r2SCAN run on triclinic Cm2B4O9 in P-1, triclinic finished: total magnetic moment = 0.00 μB per formula unit
r2SCAN run on cubic CmIr2 in Fd-3m, cubic finished: total magnetic moment = 6.99 μB per formula unit, saturation magnetic polarisation Js = 1.49 T, DOS spin polarization at EF = 18 %